First-principles data

formula; space group; case; functional; remark; result; observed
Ta3Si4N9; P-6m2; -; DFT-r2SCAN; -; "site magnetic moment (max.) 0.28 Bohr magnetons; saturation magnetic polarisation Js 0.04 T; spin polarization ratio at the Fermi energy (absolute value) 70 %; energy by which FM order is favored over the best competing order -39 meV per magnetic atom"; -
CaZn2Si2O7·H2O; Aea2; -; DFT-r2SCAN; -; "B/G 2.39; longitudinal wave velocity 6.69 km/s; vt 3.46 km/s; Debye velocity 3.88 km/s; Debye characteristic temperature 516 K; amorphous limit of the lattice thermal conductivity 1.5 W/m-K"; -
Au2CaSiS4; No. 31; -; DFT-PBEsol; doubtful; harmonic mean of the directional hole effective masses 0.802 m₀; -
Rb2Te5; C2/m; -; r²SCAN + SOC; The undoped crystal's own electrons and holes change the coefficient by 10 μV/K or more up to 10¹⁸ per cm³ at 600 K and up to 10¹⁹ at 900 K, and the second set's often at heavier doping and lower temperature too. Those values, of which some even have their sign reversed, hang on the gap, and on giving electrons and holes the same relaxation time. r2SCAN usually makes a gap too narrow. HSE06 gives these bands a gap of 0.76 eV; "undoped Seebeck coefficient along the best-conducting direction at 300 K -806 uV/K; undoped Seebeck coefficient along the best-conducting direction at 600 K -515 uV/K; undoped Seebeck coefficient along the best-conducting direction at 900 K -384 uV/K; intrinsic thermopower along the second most conductive direction at 300 K 746 uV/K; intrinsic thermopower along the second most conductive direction at 600 K 465 uV/K; intrinsic thermopower along the second most conductive direction at 900 K 366 uV/K"; -
BaHfTe3; No. 62; -; r²SCAN + SOC; -; "spin splitting of the valence band 0.00 meV; k-linear spin-splitting coefficient of the valence band 0.00 eV Å; conduction-band spin splitting 0.00 meV; SOC-induced spin-splitting parameter α (conduction band) 0.00 eV Å"; -
BiTh2N2; I4/mmm; -; DFT-r2SCAN; -; "theoretical density 9.92 g/cm^3; energy relative to competing phases -168 meV per atom; cohesion energy 6.46 eV atom⁻¹; Fermi-level density of states 0.16 per eV per atom"; density = 10.3 g/cm³ (U2N2Sb type, body-centered tetragonal, X-ray density)
Sr2SnBiP; No. 11; -; r²SCAN+rVV10; -; "bismuth 6p band centre (filled states only, valence band top at zero) -1.88 eV; P 3p electron count per atom (filled states) 4.6; phosphorus 3p band centre (filled states only, valence band top at zero) -1.93 eV"; -
X1-La2SiO5(100)/fergusonite NdNbO4(22-1); -; -; r²SCAN+rVV10; -; "work per unit area to separate the interface into two free surfaces 1.86 J m-2; shortest interatomic distance across the interface 2.37 Å; interface dipole potential -1.84 eV"; -
Pt3Sb; No. 139; (101)-oriented surface, half a layer of Sb termination above Pt; DFT-r2SCAN; -; "averaged surface energy E_surf 1.37 J m-2; average tensile surface stress (τ11 + τ22)/2 2.4 N/m"; -
Ba6As2PO; P21/c; -; r²SCAN+rVV10; -; "average QTAIM atomic volume of Ba 31.8 Å^3; average QTAIM atomic volume of As 47.0 Å^3; average QTAIM atomic volume of P 39.3 Å^3; average QTAIM atomic volume of O 18.2 Å^3"; -
Mn3(P2O7)2; No. 2; -; r²SCAN+U; -; "rate of change of the band gap with pressure -31.7 meV/GPa; theoretical dE_g/d ln V 0.45 eV; theoretical hydrostatic deformation potential of the lowest direct gap (dE/d ln V) 0.34 eV; logarithmic derivative of the magnetic moment with respect to volume 0.00; bulk modulus B 14.1 GPa"; -
C8H4BrNO3; Pna21; -; r²SCAN+rVV10; -; "energy above hull (E_hull) 232 meV per atom; cohesion energy 5.40 eV atom⁻¹; theoretical density 2.14 g/cm^3"; -
CdZnTe2; No. 115; -; r²SCAN+rVV10; -; "Te 5p electron count per atom (filled states) 5.1; tellurium 5p band centre (filled states only, valence band top at zero) -2.26 eV"; -
Ba3CoSb2O9; No. 164; for T = 300 K; r²SCAN+U; -; "frequency at 50% cumulative lattice thermal conductivity 59 1/cm; frequency at 90% cumulative lattice thermal conductivity 197 1/cm"; -
HfSb; No. 198; -; DFT-r2SCAN; -; "rigidity modulus 61 GPa; Young modulus 155 GPa"; -
Li2BeSiS4; No. 82; for T = 300 K; DFT-r2SCAN; -; "a-axis lattice thermal conductivity of a single 100 nm grain 8.2 W/m-K; grain-interior phonon thermal conductivity parallel to b at 100 nm grain size 8.2 W/m-K; intragrain lattice thermal conductivity along c for a grain size of 100 nm 8.7 W/m-K"; -